## Ga5PAs4 (I-4m2), +0.8% equibiaxial strain in (001)
HSE06 results
strain perpendicular to the (001) plane: -0.681 %

## GaSbSSe3 (P1)
r²SCAN+D3(BJ)-ATM results
conduction-band effective mass: 0.77 m₀

## Cs3CrO4 (C2)
r²SCAN with spin–orbit coupling results
orbital moment μ_L of Cr for b-axis magnetisation: -0.006 Bohr magnetons
local orbital moment on Cr with [0.43 0 1] as the spin quantisation axis: -0.010 Bohr magnetons

## CsHI4 (P-1)
r²SCAN+rVV10 results
electric field gradient (EFG) V_zz at cesium nuclei: 4.16 ×10²¹ V/m²
Cs quadrupolar asymmetry parameter η_Q: 0.34
magnitude of the Cs quadrupole coupling constant: 0.345 MHz
highest NQR transition frequency for Cs: 0.073 MHz
electric field gradient (EFG) V_zz at hydrogen nuclei: 1.11 ×10²¹ V/m²
H quadrupolar asymmetry parameter η_Q: 0.02